crystal  space group  case  functional  remark  maximum local spin moment [μ_B]
TiCo₂P₂  P3̄m1  (112̄0) face, thickness t = 3.6 Å  LDA  doubtful: the result may owe much to the strain of another method's geometry  0.937
FeIr₂Zn  R3̄m  two-up, two-down spin sequence  LDA  -  2.147
CoWF6  R-3  -  r²SCAN  -  2.693
NiCo2HfO6  R3  +2.4% biaxial strain in the (0001) plane  AM05  -  1.392